With r2SCAN, we obtain for SrGaGe [P63/mmc, no. 194] an elastic constant (C11) of 120 GPa, an elastic constant (C12) of 27.7 GPa, an elastic constant (C13) of 27.6 GPa, an elastic constant (C33) of 67.2 GPa and an elastic constant (C44) of 41.5 GPa.